- Ta₁₂CoRh₃ (Fm3̄): r2SCAN density of states N(E) averaged over approximately EF ± 0.4 eV 0.626 states/eV per atom